* EuCu2Si2 (I4/mmm): r²SCAN average interband ε₂ between 800 and 2500 nm 35
* Ti$_2$Te (Cmcm, #63): r²SCAN average interband ε₂ between 800 and 2500 nm 35
* Sn$_3$Pt$_2$RuLa$_3$ (P-62m, #189): r²SCAN average interband ε₂ between 800 and 2500 nm 20
* Sn$_2$Ag$_2$Mg$_2$Ba (R-3m, #166): r²SCAN average interband ε₂ between 800 and 2500 nm 9.2
* Y$_4$As$_2$PS (P2/m, #10): r²SCAN average interband ε₂ between 800 and 2500 nm 0.58
* WV$_{12}$Si$_3$ (Pmmm, #47): r²SCAN average interband ε₂ between 800 and 2500 nm 69
* InV$_2$C (P6$_3$/mmc, #194): r²SCAN average interband ε₂ between 800 and 2500 nm 24
* GaZn$_2$Rh$_4$Fe (P4/mmm, #123): r²SCAN average interband ε₂ between 800 and 2500 nm 23
* Pd$_2$IrRu (R3m, #160): r²SCAN average interband ε₂ between 800 and 2500 nm 73
* InPd$_3$La$_2$Ge$_4$ (P-4m2, #115): r²SCAN average interband ε₂ between 800 and 2500 nm 25
* FeCoAl2 (P4/mmm): r²SCAN average interband ε₂ between 800 and 2500 nm 26
* ThMgSn (I4/mmm): r²SCAN average interband ε₂ between 800 and 2500 nm 22
* Co4ZnAl5 (P4/mmm): r²SCAN average interband ε₂ between 800 and 2500 nm 37
* Hf2IrIn (P4/mmm): r²SCAN average interband ε₂ between 800 and 2500 nm 30
* Cu$_3$Ba$_2$Si$_5$ (Ibam, #72): r²SCAN average interband ε₂ between 800 and 2500 nm 36
* Bi$_2$La$_3$Se (P-3m1, #164): r²SCAN+rVV10 average interband ε₂ between 800 and 2500 nm 6.3
* ZnNiHf$_2$ (P4/mmm, #123): r²SCAN average interband ε₂ between 800 and 2500 nm 36
* YIrSb (Pnma): r²SCAN average interband ε₂ between 800 and 2500 nm 21
* La3PdC (C2/m): r²SCAN average interband ε₂ between 800 and 2500 nm 28
* Ir$_2$EuSi$_2$ (I4/mmm, #139): r²SCAN average interband ε₂ between 800 and 2500 nm 30
* Pd$_{12}$NbY$_3$ (P4/mmm, #123): r²SCAN average interband ε₂ between 800 and 2500 nm 18
* LuPo (Fm-3m, #225): r²SCAN+rVV10 average interband ε₂ between 800 and 2500 nm 9.5